La2O2Se (I4/mmm, tetragonal); PET-OMat-S (machine-learned potential); unit-cell volume: 208.6 Å³; number of atoms in the cell: 10; volume per atom: 20.86 Å³
Sc2TiAl (Pbcm, orthorhombic); r2SCAN meta-GGA; cell volume: 323.4 Å³; number of atoms in the cell: 16
HfZrSe2Te2 (P-3m1, trigonal); rVV10; cell volume: 170.9 Å³; number of formula units Z: 1
TaWNbC3 (P3m1); MS2; unit cell volume: 64.81 Å³; number of formula units Z: 1
V2B3 (Cmcm); r2SCAN meta-GGA; cell volume V: 164.6 Å³; number of atoms in the cell: 20; volume per atom: 8.230 Å³
Pb2SeTe (Pm, monoclinic); DFT (PBE); unit cell volume: 394.3 Å³; number of atoms in the cell: 12
GaAlAs2 (C2/m); r2SCAN meta-GGA; unit-cell volume: 374.2 Å³; number of formula units Z: 4
Ca5Ta4O15 (P-3m1, trigonal); r2SCAN meta-GGA; volume of the unit cell: 305.3 Å³; number of atoms in the cell: 24
Mn4Se3S (P-43m, cubic); GAM (remark: not the ground state); volume of the conventional unit cell: 213.9 Å³; number of formula units Z: 1
Be2SnSiP4 (P-4m2, tetragonal); r2SCAN meta-GGA; volume of the unit cell (8 atoms): 146.3 Å³
Ba2ZnTeO6 (Fm-3m); PET-OMAD-S (machine-learned potential); unit cell volume (40 atoms): 547.4 Å³
CoPdAu6 (Fm-3m, cubic); DFT (PBEsol); volume of the conventional unit cell (Z = 4): 512.0 Å³
huebnerite MnWO4; r2SCAN meta-GGA; volume of the unit cell (12 atoms): 136.8 Å³; volume per atom: 11.40 Å³
γ-brass Ir2Zn11; r2SCAN meta-GGA; unit-cell volume (Z = 4): 733.7 Å³
dry ice (CO2); DFT-LDA; unit-cell volume: 148.5 Å³; number of atoms in the cell: 12; volume per atom: 12.38 Å³
Bi6Se4S2Te3 (Cm, monoclinic); PET-OMat-S+D3(BJ) (machine-learned potential); cell volume V (30 atoms): 880.9 Å³; volume per atom: 29.36 Å³
TaVGe (P4/nmm, tetragonal); DFT (PBEsol); cell volume V (Z = 2): 89.45 Å³
Au2CuSn3 (C2/m, monoclinic); DFT (PBEsol); volume of the conventional unit cell: 505.8 Å³; number of formula units Z: 4
MnCo4Ga3 (Pmmm, orthorhombic); r2SCAN meta-GGA (remark: doubtful); unit cell volume (8 atoms): 94.02 Å³; volume per atom: 11.75 Å³
Ca9ReO9 (P4/mmm, tetragonal); r2SCAN meta-GGA; volume of the unit cell (57 atoms): 784.9 Å³; volume per atom: 13.77 Å³
Cd5HgS3Te3 (Cm, monoclinic); DFT (PBEsol); unit cell volume (24 atoms): 704.0 Å³; volume per atom: 29.33 Å³
Co4PdSe8 (F-43m); r2SCAN meta-GGA; cell volume V (52 atoms): 991.6 Å³; volume per atom: 19.07 Å³
CsIn2WF8 (P-1); r2SCAN+U; cell volume: 225.2 Å³; number of formula units Z: 1; volume per atom: 18.77 Å³
YFe8Al4 (I4/mmm, tetragonal); r2SCAN meta-GGA; unit cell volume: 364.3 Å³; number of atoms in the cell: 26
Au3CuSn4 (C2/m, monoclinic); PET-OMAD-S (machine-learned potential); conventional cell volume: 342.9 Å³; number of formula units Z: 2
CdHgSTe (P3m1); DFT (PBEsol); conventional cell volume: 118.9 Å³; number of formula units Z: 1; volume per atom: 29.73 Å³
MgFeO3 (R-3, rhombohedral); CHGNet 0.3.0 (machine-learned potential); unit cell volume (hexagonal axes): 312.4 Å³; number of atoms in the cell: 30
Na2YInSe4 (P2/m); HSE06 hybrid DFT; unit cell volume (Z = 1): 199.4 Å³; volume per atom: 24.93 Å³
Zn3STeSe (Cc, monoclinic); PET-MAD-S 1.6 (machine-learned potential); volume of the unit cell (Z = 4): 561.0 Å³; volume per atom: 23.38 Å³
Pt2CuIn4 (R-3m, rhombohedral); r2SCAN meta-GGA; unit-cell volume (hexagonal axes): 436.8 Å³; number of atoms in the cell: 21; volume per atom: 20.80 Å³
BiScO2Cl2 (P4mm, tetragonal); r2SCAN+rVV10; unit cell volume: 103.1 Å³; number of formula units Z: 1
VMnSi2 (F-43m, cubic); DFT (PBEsol); cell volume: 188.3 Å³; number of formula units Z: 4